DFT results

compound; symmetry; method; result
Ba2Cu2P2Te2O13; C2/c; r2SCAN; net magnetic moment 0.00 μB/atom
Ca2SnMoO6; P21/c; r2SCAN; "bulk over shear modulus 2.12; longitudinal sound speed 7.27 km/s; transverse sound speed 3.91 km/s; mean sound speed 4.37 km/s; Debye temperature 565 K; minimum lattice thermal conductivity 1.6 W/(m K)"
TlW(PO4)2; P-1; r2SCAN+U; "electron mass (at 15° from a) 1.5 m_e; electron mass (at 13° from the normal to the ac plane) 4.2 m_e; electron mass (at 8° from c) 9.1 m_e"
ScAu2Zn2Ga; P-3m1; r2SCAN; volume 16.9 Å³/atom